DFT results

Compound; Space group; System; Theory; Result
omega-phase Ti; -; -; DFT-LDA; lowest zone-center optical phonon frequency (negative if imaginary) 134.0 1/cm
Ca2MoO5; C2, No. 5; at 9 GPa; r²SCAN; lowest zone-center optical phonon frequency (negative if imaginary) 160.3 1/cm
TlMgInCl6; P312; -; PET-MAD-S 1.6 (machine-learned potential); lowest zone-center optical phonon frequency (negative if imaginary) 39.04 1/cm
ordered AlP0.625Sb0.375; Pm, No. 6; ε_biax = +2.25% in the (010) plane; GGA-PBEsol; lowest zone-center optical phonon frequency (negative if imaginary) 40.76 1/cm
Sr4ZnCdPb4O2S12; P-4; -; HSE12s; lowest zone-center optical phonon frequency (negative if imaginary) 38.87 1/cm
AlSiP; P3m1, No. 156; ε_biax = -4.5% in the (0001) plane; r²SCAN; "lowest zone-center optical phonon frequency (negative if imaginary) 94.76 1/cm; lattice thermal conductivity at 300 K, averaged over x, y and z 88.48 W/(m K); in-plane (⊥ c) lattice thermal conductivity at 300 K 90.65 W/(m K); κph ∥ c at 300 K 84.13 W/(m K); direction-averaged lattice contribution to the thermal conductivity at 300 K with every element isotopically pure 89.51 W/(m K)"
BaCuSn3; I4mm, No. 107; -; r²SCAN; lowest zone-center optical phonon frequency (negative if imaginary) 67.80 1/cm
RhCu4Al3; P3m1, No. 156; -; MACE-MPA-0 (machine-learned potential); lowest zone-center optical phonon frequency (negative if imaginary) 45.22 1/cm
B3AlP2Sb2; P3m1; -; HISS; lowest zone-center optical phonon frequency (negative if imaginary) 82.70 1/cm
MgInF6; Fm-3m, No. 225; -; r²SCAN; lowest zone-center optical phonon frequency (negative if imaginary) 26.70 1/cm
In3Ga2As2Bi3; R3m, No. 160; -; r²SCAN; lowest zone-center optical phonon frequency (negative if imaginary) 22.31 1/cm
FrTl2NbS4; I-42m; -1.6% uniaxial strain along [110]; r²SCAN; "lowest zone-center optical phonon frequency (negative if imaginary) 24.14 1/cm; ε∞ (isotropic average) 5.045; orientationally averaged refractive index in the long-wavelength limit 2.246"
NbSbS; Immm, No. 71; -; r²SCAN; lowest zone-center optical phonon frequency (negative if imaginary) -104.5 1/cm
Ag2ZnSiO4; I-4, No. 82; -; r²SCAN; lowest zone-center optical phonon frequency (negative if imaginary) 46.68 1/cm
Cu2PS4; I-42m, No. 121; -; GGA-PBEsol; lowest zone-center optical phonon frequency (negative if imaginary) 96.98 1/cm
HgAl4As4S; R3m, No. 160; lattice fixed to that of HgGa4As4S; r²SCAN; lowest zone-center optical phonon frequency (negative if imaginary) 26.99 1/cm